DFT results

[PBEsol] Al2AsSb (I-42d): conventional cell volume (16 atoms) = 414.8 Å³
[PET-OMat-S (machine-learned potential)] beta-MoO3 (P21/c): conventional cell volume = 225.1 Å³, number of formula units Z = 4
[PBE] LiCs2SbI5Br (Pm): conventional cell volume (10 atoms) = 458.0 Å³
[r2SCAN] Ti4Sc7N12 (P-1): conventional cell volume (23 atoms) = 253.2 Å³, volume per atom = 11.01 Å³
[rev-vdW-DF2] Cu3NO4 (P-3m1): conventional cell volume = 163.0 Å³, number of formula units Z = 2
[PET-OMat-S (machine-learned potential)] cubic gallium antimonide: conventional cell volume = 240.1 Å³, number of atoms in the cell = 8
[r2SCAN] BiK3S3 (P2_13): conventional cell volume = 852.3 Å³, number of formula units Z = 4
[r2SCAN+rVV10] VTl2CsBr8 (P2/m): conventional cell volume = 391.8 Å³, number of atoms in the cell = 12
[r2SCAN] Mn12Ge4N3 (P4/m): conventional cell volume (Z = 1) = 251.4 Å³
[WC] Ti2PbGeO6 (P4mm): conventional cell volume (10 atoms) = 128.9 Å³, volume per atom = 12.89 Å³
[r2SCAN] CrNiCe2S5 (Cmc2_1): conventional cell volume (Z = 4) = 707.4 Å³
[LDA] Mg2TeS (Cm): conventional cell volume = 432.6 Å³, number of atoms in the cell = 16
[r2SCAN+rVV10] Li3Pd8Pb5 (Pm-3m): conventional cell volume = 279.7 Å³, number of formula units Z = 1
[optB88-vdW] SrSi2 (I4/mmm): conventional cell volume (6 atoms) = 171.9 Å³
[PBEsol] In3GaS4 (Pm): conventional cell volume = 177.9 Å³, number of formula units Z = 1
[PET-OMat-S (machine-learned potential)] SnCoRh2 (I4/mmm): conventional cell volume (8 atoms) = 119.1 Å³
[HSE06] Zn4Ag4ScYSr2 (C2/m): conventional cell volume = 565.1 Å³, number of atoms in the cell = 24, volume per atom = 23.54 Å³
[SevenNet-0+D3(BJ) (machine-learned potential)] Sn2GeSiO8 (C2/m): conventional cell volume = 252.5 Å³, number of atoms in the cell = 24, volume per atom = 10.52 Å³
[vdW-DF-cx] bcc silver: conventional cell volume = 34.29 Å³, number of atoms in the cell = 2, volume per atom = 17.15 Å³
[PBEsol] ZnCu2GeSe3Te (Cm): conventional cell volume = 363.0 Å³, number of formula units Z = 2
[rVV10] ThSe2S (Pm): conventional cell volume = 228.9 Å³, number of atoms in the cell = 8
[r2SCAN] Sc2RhIn (P4/mmm): conventional cell volume (4 atoms) = 78.32 Å³
[AM05] ZrHf5N6 (P-6m2): conventional cell volume = 137.8 Å³, number of formula units Z = 1
[rigid-ion Morse (force field)] Mg2ZnO3 (C2/m): conventional cell volume (24 atoms) = 224.8 Å³
[PBEsol] GaHf4O8 (F-43m): conventional cell volume (52 atoms) = 770.2 Å³
[r2SCAN] Ir3Ni2Ca (P6/mmm): conventional cell volume (Z = 1) = 94.14 Å³
[r2SCAN] CuAgBaSe2 (Pnma): conventional cell volume (20 atoms) = 476.8 Å³, volume per atom = 23.84 Å³
[r2SCAN] RhCuO2 (P6_3/mmc): conventional cell volume (8 atoms) = 93.52 Å³
[PBEsol] GaInN2 (I-42d): conventional cell volume = 212.4 Å³, number of atoms in the cell = 16, volume per atom = 13.27 Å³
[rev-vdW-DF2] WZrTe4 (P2/m): conventional cell volume (Z = 1) = 162.0 Å³
[GFN1-xTB (tight binding)] AlGa3As4 (P3m1): conventional cell volume (8 atoms) = 187.3 Å³
[r2SCAN] CSi4 (Imm2): conventional cell volume (20 atoms) = 311.7 Å³, volume per atom = 15.58 Å³